First-principles data

crystal  symmetry  functional  lightness (L*)  redness (a*)  CIELAB b*  CIE 1976 a,b chroma
K<sub>3</sub>Ag<sub>2</sub>SnCl<sub>9</sub>  P-3m1, No. 164  r²SCAN+rVV10  41  -3  -2  4
TiMnCo<sub>2</sub>Rh<sub>2</sub>Al<sub>2</sub>  P-4m2, No. 115  DFT (r2SCAN)  78  -1  -2  2